monoclinic Au$_{8}$Zn$_{2}$Al [C2/m, no. 12] by PET-OMat-S (machine-learned potential) => unit cell volume 378.5 Å³, number of atoms in the cell 22
rhombohedral CoRh$_{3}$Te$_{4}$Br$_{4}$ [R3m, no. 160] by r2SCAN+rVV10 => unit cell volume (hexagonal axes) 894.0 Å³, number of formula units Z 3
Al2In3P4Sb [R3m] by DFT (LDA) => unit cell volume (hexagonal axes) 731.2 Å³, number of atoms in the cell 30
hexagonal HfCo$_{6}$P$_{4}$ [P-6m2, no. 187] by DFT (r2SCAN) => unit cell volume (Z = 1) 124.7 Å³, volume per atom 11.34 Å³
MnMgC2O6 [R-3] by hybrid DFT (HSE06) => unit cell volume (hexagonal axes, 30 atoms) 295.4 Å³
triclinic C$_{11}$H$_{9}$N$_{3}$O [P-1, no. 2] by r2SCAN+rVV10 => unit cell volume (Z = 2) 436.8 Å³
tetragonal Cs$_{2}$AuBiI$_{6}$ [P4/mmm, no. 123] by DFT (PBEsol) => unit cell volume (Z = 1) 428.1 Å³
orthorhombic Ba$_{2}$SnTiO$_{6}$ [Amm2, no. 38] by MACE-MPA-0 (machine-learned potential) => unit cell volume 281.6 Å³, number of formula units Z 2
tetragonal NbAl$_{8}$ [I4/mmm, no. 139] by DFT (PBEsol) => unit cell volume (Z = 2) 290.3 Å³
tetragonal titanium trialuminide (TiAl$_{3}$) [P4/mmm, no. 123] by EAM (force field) => unit cell volume (4 atoms) 68.11 Å³
rhombohedral KIrSe$_{2}$ [R-3m, no. 166] by GAM => unit cell volume (hexagonal axes) 289.1 Å³, number of formula units Z 3
SnWO5 [Pm] by PET-MAD-S 1.6 (machine-learned potential) => unit cell volume 94.35 Å³, number of formula units Z 1
Ba3SnS4 [Pm-3m] by DFT (PBEsol) => unit cell volume 241.7 Å³, number of formula units Z 1
hexagonal barium difluoride by DFT (r2SCAN) => unit cell volume (Z = 2) 100.9 Å³
Cl3F [Cmc21] by SCAN+rVV10 => unit cell volume (16 atoms) 363.7 Å³, volume per atom 22.73 Å³
tetragonal FrIn$_{3}$ [I-4m2, no. 119] by DFT (r2SCAN) => unit cell volume (Z = 6) 875.3 Å³